Within PBEsol on HSE06 bands with spin–orbit coupling, n-type conduction in rock-salt PbSe (Fm-3m, #225) (remark: The mobility isn't shown to be converged with the carriers' mesh of wavevectors; HSE06's gap is hardly wider than PBEsol's, or is narrower, as it can be where PBEsol inverts the bands. The scattering would then be that of the wrong states, so the values are doubtful) is found to have an effective DOS N_eff (T = 300 K) of 0.31 ×10¹⁹ per cm³, a S (model, 1e18 cm⁻³, 300 K) of -310 μV/K, a PF_max (model, 300 K) of 43 μW/(cm K²), a high-frequency dielectric constant of 21.6, an ε_s of 187.9 and a phonon cutoff energy of 18 meV.